Formula & Space group & Functional & Result \\
\hline
Ta6WRh & I4/mmm & DFT (r2SCAN) & Ta 5d PDOS per atom integrated over occupied states 4.0; occupied Ta 5d band centre relative to E$_F$ -2.16 eV; W 5d PDOS per atom integrated over occupied states 5.1; occupied W 5d band centre relative to E$_F$ -2.13 eV; Rh 4d PDOS per atom integrated over occupied states 8.1; occupied Rh 4d band centre relative to E$_F$ -3.52 eV \\
orthorhombic Sc$_3$Zn$_{11}$ & No. 71 & DFT (r2SCAN) & avg. Bader vol. (Sc) 12.1 Å3; avg. Bader vol. (Zn) 17.0 Å3 \\